Simulation summary

1. K3B6O10Cl (R3m): HSE06 unit cell volume (hexagonal axes, 60 atoms) 788.4 Å³
2. TiPd4Au5 (P-1): r2SCAN unit cell volume (Z = 1) 161.8 Å³, volume per atom 16.18 Å³